Formula, Space group, Method, Volume of the conventional unit cell [Å³], Number of atoms in the cell
Sr2ZrO4 (strontium zirconium oxide), #55, MACE-MPA-0+D3(BJ) (machine-learned potential), 210.9, 14